Calculated properties

1. chalcopyrite ZnSiP2 (space group I-42d): r²SCAN rms vibrational amplitude of zinc along a single axis at T = 0 K 0.045 Å, rms vibrational amplitude of silicon along a single axis at T = 0 K 0.047 Å, rms vibrational amplitude of phosphorus along a single axis at T = 0 K 0.047 Å
2. NZP-type CaHf4(PO4)6: r²SCAN rms vibrational amplitude of calcium along a single axis at T = 0 K 0.058 Å, rms vibrational amplitude of hafnium along a single axis at T = 0 K 0.029 Å, rms vibrational amplitude of phosphorus along a single axis at T = 0 K 0.039 Å, rms vibrational amplitude of oxygen along a single axis at T = 0 K 0.063 Å
3. USi3 (space group Pm-3m): r²SCAN rms vibrational amplitude of uranium along a single axis at T = 0 K 0.026 Å, rms vibrational amplitude of silicon along a single axis at T = 0 K 0.052 Å
4. As1 In1 S3 (space group Pnma): r²SCAN+rVV10 rms vibrational amplitude of indium along a single axis at T = 0 K 0.042 Å, rms vibrational amplitude of arsenic along a single axis at T = 0 K 0.049 Å, rms vibrational amplitude of sulfur along a single axis at T = 0 K 0.055 Å
5. Bi1 Cr1 O6 Sb1 (space group P4_2nm): r²SCAN+U rms vibrational amplitude of bismuth along a single axis at T = 0 K 0.029 Å, rms vibrational amplitude of chromium along a single axis at T = 0 K 0.036 Å, rms vibrational amplitude of antimony along a single axis at T = 0 K 0.029 Å, rms vibrational amplitude of oxygen along a single axis at T = 0 K 0.057 Å
6. Ba2 S4 Si1 (space group Pnma): r²SCAN+rVV10 rms vibrational amplitude of barium along a single axis at T = 0 K 0.044 Å, rms vibrational amplitude of silicon along a single axis at T = 0 K 0.048 Å, rms vibrational amplitude of sulfur along a single axis at T = 0 K 0.060 Å
7. O3 S1 Sr1 (space group P2_1/m): r²SCAN rms vibrational amplitude of strontium along a single axis at T = 0 K 0.042 Å, rms vibrational amplitude of sulfur along a single axis at T = 0 K 0.045 Å, rms vibrational amplitude of oxygen along a single axis at T = 0 K 0.063 Å
8. La1 O1 S1 (space group Cmce): r²SCAN rms vibrational amplitude of lanthanum along a single axis at T = 0 K 0.033 Å, rms vibrational amplitude of oxygen along a single axis at T = 0 K 0.058 Å, rms vibrational amplitude of sulfur along a single axis at T = 0 K 0.055 Å